Computed values

- Nb3Ru4Mo (space group P4/mmm): GGA-PBEsol unit cell volume 122.1 Å³, number of formula units Z 1
- BiPbTe3 (space group P21/m, no. 11): rev-vdW-DF2 unit cell volume 345.0 Å³, number of atoms in the cell 10, volume per atom 34.50 Å³
- F6LaRh (space group R-3, no. 148): WC unit cell volume (hexagonal axes, 24 atoms) 425.2 Å³
- LaRuGa (space group P4/nmm): GGA-PBEsol cell volume 132.5 Å³, number of formula units Z 2
- EuO6PbZr2 (space group Imm2, no. 44): r²SCAN unit cell volume (Z = 2) 279.4 Å³
- F6Mg2Pd (space group P-31m, no. 162): r2SCAN+rVV10 volume of the unit cell 109.9 Å³, number of formula units Z 1, volume per atom 12.21 Å³
- KInAs (space group C2/m): MACE-MPA-0 (machine-learned potential) conventional cell volume (12 atoms) 385.6 Å³
- AgSTl (space group P21/m, no. 11): optB86b-vdW unit cell volume (6 atoms) 149.8 Å³, volume per atom 24.96 Å³
- RbPbVCl6 (space group P312): r2SCAN+U+rVV10 conventional cell volume (Z = 1) 282.5 Å³
- PbZnS2 (space group P-6m2): r2SCAN+rVV10 cell volume V (8 atoms) 221.5 Å³
- B3BaLiN6Sr3 (space group R-3m, no. 166): HSE06 volume of the unit cell (hexagonal axes, Z = 3) 642.4 Å³
- CaSiN2 (space group Pbca): rev-vdW-DF2 unit cell volume 774.4 Å³, number of formula units Z 16